Computed values

Formula & Space group & Method & Result \\
\hline
Ca$_4$SrTe$_5$ & No. 166 & GGA-PBEsol & electron effective mass m* 0.34 m_0 \\
AuBa$_8$Pd$_2$Pt & No. 10 & r²SCAN & plasma frequency ω$_p$ 1.83 eV; Fermi velocity v$_F$ (rms) 3.68 ×10⁵ m/s; λ × ρ$_0$ 57.2 ×10⁻¹⁶ Ω m²; lowest free-carrier plasma energy 1.73 eV; Drude plasma energy (maximum over directions) 1.93 eV; ρλ product along the best axis 53.7 ×10⁻¹⁶ Ω m² \\